Within r2SCAN meta-GGA, Sc3Rh3GeAs2 (space group P-62m, #189) is found to have an E above hull of 0.0 meV/atom, an energy of cohesion of 5.44 eV per atom, a DOS(E_F) of 0.55 per eV per atom, a γ_bare of 11.70 mJ/(mol K²) and a crystal density of 7.53 g/cm^3.
Within r2SCAN meta-GGA, Ta2PdS5 (space group C2/m) is found to have an E above hull of 3 meV/atom, an energy of cohesion of 5.37 eV per atom, a DOS(E_F) of 0.31 per eV per atom, a γ_bare of 5.84 mJ/(mol K²), a crystal density of 6.78 g/cm^3 and an energy of formation including the spin-orbit interaction of -1.017 eV per atom.
Within r²SCAN+U, TiVF6 (space group R-3, #148) is found to have a molar heat capacity at constant volume at 50 K of 28.0 J/(mol K), a molar heat capacity at constant volume at 100 K of 76.8 J/(mol K), a molar heat capacity at constant volume at 200 K of 136.0 J/(mol K), a molar heat capacity at constant volume at 298 K of 164.0 J/(mol K), a molar heat capacity at constant volume at 600 K of 188.8 J/(mol K) and a molar heat capacity at constant volume at 1000 K of 196.0 J/(mol K).
Within r2SCAN meta-GGA, Li8PuO6 (space group R-3, #148) is found to have a molar heat capacity at constant volume at 50 K of 24 J/(mol K), a molar heat capacity at constant volume at 100 K of 86 J/(mol K), a molar heat capacity at constant volume at 200 K of 210 J/(mol K), a molar heat capacity at constant volume at 298 K of 279 J/(mol K), a molar heat capacity at constant volume at 600 K of 345 J/(mol K) and a molar heat capacity at constant volume at 1000 K of 363 J/(mol K).